Computed values

Crystal	Symmetry	Functional	Result	observed
AlBW MAB phase	-	DFT-r2SCAN	modulus of rigidity 160 GPa; Young's modulus 395 GPa	-
orthorhombic AlRh3Sc2	Cmmm	DFT-r2SCAN	modulus of rigidity 75.6 GPa; Young's modulus 197 GPa; Poisson's coefficient ν 0.30; density 7.66 g/cm^3; bulk modulus under hydrostatic loading 167 GPa; universal anisotropy index (5G_V/GR + KV/KR − 6) 0.11	-
rhombohedral BaMgRhSr	R3m	r²SCAN+rVV10	modulus of rigidity 5.0 GPa; Young's modulus 13.9 GPa; Poisson's coefficient ν 0.38; density 4.03 g/cm^3; bulk modulus under hydrostatic loading 17.6 GPa; universal anisotropy index (5G_V/GR + KV/KR − 6) 2.2	-
monoclinic Cd2H2O6S	C2/c	DFT-r2SCAN	modulus of rigidity 25.7 GPa; Young's modulus 69.0 GPa; Poisson's coefficient ν 0.34; density 4.52 g/cm^3; bulk modulus under hydrostatic loading 72.4 GPa; universal anisotropy index (5G_V/GR + KV/KR − 6) 0.40	density = 4.56 g/cm³ (β)
monoclinic Ag2IrO4	C2/m	DFT-r2SCAN	modulus of rigidity 38.9 GPa; Young's modulus 105 GPa; Poisson's coefficient ν 0.35; density 8.80 g/cm^3; bulk modulus under hydrostatic loading 105 GPa; universal anisotropy index (5G_V/GR + KV/KR − 6) 1.8	-
Sc5CuZn4	P4/mmm	DFT-r2SCAN	modulus of rigidity 50.5 GPa; Young's modulus 126 GPa; Poisson's coefficient ν 0.25; density 5.03 g/cm^3; bulk modulus under hydrostatic loading 85.0 GPa; universal anisotropy index (5G_V/GR + KV/KR − 6) 0.89	-
triclinic Dy4GeMg2O12Zr	P-1	DFT-r2SCAN	modulus of rigidity 89 GPa; Young's modulus 227 GPa	-
orthorhombic Al3FeZr	Pnma	DFT-r2SCAN	modulus of rigidity 66.4 GPa; Young's modulus 165 GPa; Poisson's coefficient ν 0.25; density 4.62 g/cm^3; bulk modulus under hydrostatic loading 108 GPa; universal anisotropy index (5G_V/GR + KV/KR − 6) 0.26	-
Mg2PtGa2	C2/m	DFT-r2SCAN	modulus of rigidity 24.0 GPa; Young's modulus 65.5 GPa; Poisson's coefficient ν 0.36; density 6.96 g/cm^3; bulk modulus under hydrostatic loading 78.0 GPa; universal anisotropy index (5G_V/GR + KV/KR − 6) 1.5	-
Sc2Au2Bi	P4/mbm	DFT-r2SCAN	modulus of rigidity 20.2 GPa; Young's modulus 56.5 GPa; Poisson's coefficient ν 0.40; density 10.7 g/cm^3; bulk modulus under hydrostatic loading 94.1 GPa; universal anisotropy index (5G_V/GR + KV/KR − 6) 2.8	-
orthorhombic B5CuO10Tm	Ibam	DFT-r2SCAN	modulus of rigidity 64.9 GPa; Young's modulus 169 GPa; Poisson's coefficient ν 0.30; density 4.50 g/cm^3; bulk modulus under hydrostatic loading 110 GPa; universal anisotropy index (5G_V/GR + KV/KR − 6) 4.3	-
hexagonal Ba4CuPd2Zn	P-6m2	r²SCAN+rVV10	modulus of rigidity 7.2 GPa; Young's modulus 19.3 GPa; Poisson's coefficient ν 0.33; density 5.08 g/cm^3; bulk modulus under hydrostatic loading 17.6 GPa; universal anisotropy index (5G_V/GR + KV/KR − 6) 2.4	-
trigonal AgAlO8Se2	P-3	DFT-r2SCAN	modulus of rigidity 26.8 GPa; Young's modulus 66.0 GPa; Poisson's coefficient ν 0.23; density 4.65 g/cm^3; bulk modulus under hydrostatic loading 36.1 GPa; universal anisotropy index (5G_V/GR + KV/KR − 6) 2.0	-
monoclinic CaO6Pb2U	P21/c	DFT-r2SCAN	modulus of rigidity 35.9 GPa; Young's modulus 88.0 GPa; Poisson's coefficient ν 0.23; density 8.32 g/cm^3; bulk modulus under hydrostatic loading 50.9 GPa; universal anisotropy index (5G_V/GR + KV/KR − 6) 0.34	-
CaSc2Ru	P4/mmm	DFT-r2SCAN	modulus of rigidity 30.2 GPa; Young's modulus 77.2 GPa; Poisson's coefficient ν 0.28; density 3.98 g/cm^3; bulk modulus under hydrostatic loading 55.7 GPa; universal anisotropy index (5G_V/GR + KV/KR − 6) 1.3	-
monoclinic As2Ba2Cu	C2/m	r²SCAN+rVV10	modulus of rigidity 30.7 GPa; Young's modulus 76.5 GPa; Poisson's coefficient ν 0.24; density 5.84 g/cm^3; bulk modulus under hydrostatic loading 49.8 GPa; universal anisotropy index (5G_V/GR + KV/KR − 6) 0.24	-
Y2RhAg	P4/mmm	DFT-r2SCAN	modulus of rigidity 28.6 GPa; Young's modulus 77.5 GPa; Poisson's coefficient ν 0.35; density 7.37 g/cm^3; bulk modulus under hydrostatic loading 88.0 GPa; universal anisotropy index (5G_V/GR + KV/KR − 6) 0.02	-
tetragonal GaNi2Pt	P4/mmm	DFT-r2SCAN	modulus of rigidity 93 GPa; Young's modulus 243 GPa	-
tetragonal Li2SnTe4Zn	I-42m	r²SCAN+rVV10	modulus of rigidity 13 GPa; Young's modulus 34 GPa	-
Mn3C2	R-3c	DFT-r2SCAN	modulus of rigidity 109 GPa; Young's modulus 283 GPa	-
monoclinic CP2Zr6	C2/m	DFT-r2SCAN	modulus of rigidity 76.5 GPa; Young's modulus 194 GPa; Poisson's coefficient ν 0.27; density 6.30 g/cm^3; bulk modulus under hydrostatic loading 139 GPa; universal anisotropy index (5G_V/GR + KV/KR − 6) 0.31	-
orthorhombic CrMoNi2O8	Amm2	DFT-r2SCAN	modulus of rigidity 51 GPa; Young's modulus 126 GPa	-
triclinic Ag7Cu13	P1	DFT-r2SCAN	modulus of rigidity 33 GPa; Young's modulus 91 GPa	-
Li4Pd3	I4/mmm	DFT (LDA)	modulus of rigidity 31 GPa; Young's modulus 80 GPa	-
monoclinic Ag2AsSe4Y	P2/m	DFT-r2SCAN	modulus of rigidity 21.0 GPa; Young's modulus 57.0 GPa; Poisson's coefficient ν 0.36; density 6.31 g/cm^3; bulk modulus under hydrostatic loading 64.5 GPa; universal anisotropy index (5G_V/GR + KV/KR − 6) 0.96	-
cubic Cu3Se2TaTe2	F-43m	r²SCAN+rVV10	modulus of rigidity 26 GPa; Young's modulus 64 GPa	-
cubic C6Cs2FeMgN6	Fm-3m	DFT-r2SCAN	modulus of rigidity 17.7 GPa; Young's modulus 48.0 GPa; Poisson's coefficient ν 0.35; density 2.98 g/cm^3; bulk modulus under hydrostatic loading 54.8 GPa; universal anisotropy index (5G_V/GR + KV/KR − 6) 5.7	-
trigonal Ge3O11Pb5	P3	DFT-r2SCAN	modulus of rigidity 22.9 GPa; Young's modulus 57.0 GPa; Poisson's coefficient ν 0.25; density 7.25 g/cm^3; bulk modulus under hydrostatic loading 37.5 GPa; universal anisotropy index (5G_V/GR + KV/KR − 6) 0.22	shear modulus = 23.91 GPa (trigonal, single crystal, 298 K, Hill average of single-crystal constants, adiabatic, resonance), Poisson's ratio = 0.249 (trigonal, single crystal, 298 K, Hill average of single-crystal constants, adiabatic, ultrasonic pulse), density = 7.33 g/cm³ (trigonal, single crystal, bulk density), bulk modulus = 39.51 GPa (trigonal, single crystal, 298 K, Hill average of single-crystal constants, adiabatic, ultrasonic pulse)
tetragonal Ge4La2NiPd3	P-4m2	DFT-r2SCAN	modulus of rigidity 35.2 GPa; Young's modulus 95.9 GPa; Poisson's coefficient ν 0.36; density 8.27 g/cm^3; bulk modulus under hydrostatic loading 117 GPa; universal anisotropy index (5G_V/GR + KV/KR − 6) 0.69	-
SrPtAu2In	Imm2	DFT-r2SCAN	modulus of rigidity 18.3 GPa; Young's modulus 51.1 GPa; Poisson's coefficient ν 0.40; density 11.5 g/cm^3; bulk modulus under hydrostatic loading 80.3 GPa; universal anisotropy index (5G_V/GR + KV/KR − 6) 0.38	-
cubic CrIrSiV	F-43m	DFT-r2SCAN	modulus of rigidity 112 GPa; Young's modulus 296 GPa; Poisson's coefficient ν 0.32; density 10.8 g/cm^3; bulk modulus under hydrostatic loading 273 GPa; universal anisotropy index (5G_V/GR + KV/KR − 6) 0.03	-
monoclinic OV	C2/m	r²SCAN+U	modulus of rigidity 109 GPa; Young's modulus 273 GPa	-